r2SCAN meta-GGA predicts that Ba3InSi [C2/m, No. 12] has a bulk modulus of 17 GPa.
r2SCAN meta-GGA gives Sc3ZrSn2 [Cmmm, No. 65] a field gradient Vzz (Zr) of 3.68 ×10²¹ V/m², a field gradient's asymmetry (Zr) of 0.15, a quadrupole coupling size (Zr) of 15.6 MHz, a highest NQR line (Zr) of 4.67 MHz, a field gradient Vzz (Sn) of 4.98 ×10²¹ V/m² and a field gradient's asymmetry (Sn) of 0.48.
r2SCAN meta-GGA predicts that Ag3BiO4 [P-43n] has a permittivity at 633 nm (ε1) of 7.0 and a permittivity at 633 nm (ε2) of 2.0.
r2SCAN meta-GGA gives SrCo3P2 [C2/m, No. 12] a magnetic moment of 0.40 μB/atom.